FeZnSb₂ [P3̄m1, trigonal] by DFT (r2SCAN) => net magnetic moment 0.00 μB per atom
Ir₂CoZn [R3m, rhombohedral], (112̄0) face, 4.0 Å film by hybrid DFT (HSE06) => net magnetic moment 0.65 μB per atom
BaCaTi₂O₆ [I4mm, tetragonal] by r2SCANh => net magnetic moment 0.00 μB per atom
YbFeIn₂ [Cmcm, orthorhombic] by PBEsol+SOC (remark: 4f moments left out) => net magnetic moment 0.55 μB per atom
K₁₀Zn₄Ge₄Se₃S₁₄ [I4̄m2, tetragonal] by hybrid DFT (HSE06) => net magnetic moment 0.00 μB per atom
Sc₂TiIn [Cmcm, orthorhombic] by DFT (r2SCAN) => net magnetic moment 0.00 μB per atom
yttrium carbodiimide [R3̄c, rhombohedral] by DFT (r2SCAN) => net magnetic moment 0.00 μB per atom
La₂MgVO₆ [P2₁/c, monoclinic] by r2SCAN+U => net magnetic moment 0.00 μB per atom
CuPd₂F₆ [C2/m, monoclinic] by DFT (r2SCAN) => net magnetic moment 0.00 μB per atom
Co₂AgCu₃ [P4/mmm, tetragonal], on the lattice of Pt2AgCu3 by r2SCAN+rVV10 => net magnetic moment 0.63 μB per atom
U₂Re₃Si [P6₃/mmc, hexagonal] by DFT (r2SCAN) => net magnetic moment 0.00 μB per atom
Ti4MoCu3 [P4/mmm] by DFT-PBEsol => net magnetic moment 0.22 μB per atom